Calculated properties

Q: What does PBEsol give for Mg5PdIn (space group P4/mmm)?
A: The unit cell volume is 146.5 Å³, the number of formula units Z is 1 and the volume per atom is 20.93 Å³.

Q: What does r2SCAN give for scandium orthoarsenate (ScAsO4) (space group P21/c)?
A: The unit cell volume (Z = 2) is 125.1 Å³.

Q: What does PET-MAD-S 1.6 (machine-learned potential) give for BaZrP2 (space group R-3m)?
A: The unit cell volume (hexagonal axes) is 300.2 Å³ and the number of atoms in the cell is 12.

Task: estimate the CHGNet 0.3.0 (machine-learned potential) result for zirconium diphosphide (ZrP2) (space group P6/mmm).
Answer: unit cell volume 47.91 Å³ and number of atoms in the cell 3

Q: What does r2SCAN+D4 give for (HF)3(NF3) (space group P1)?
A: The unit cell volume (Z = 1) is 122.5 Å³.

Q: What does r2SCAN give for ordered Hf0.125Ti0.875Si (space group Pm)?
A: The unit cell volume is 240.6 Å³ and the number of atoms in the cell is 16.

Task: estimate the PBE result for KSb(AsO4)2 (space group P-3m1).
Answer: unit cell volume (Z = 1) 211.2 Å³

Q: What does r2SCAN give for La2Fe4AsPN2 (space group Amm2)?
A: The unit cell volume is 304.4 Å³ and the number of formula units Z is 2.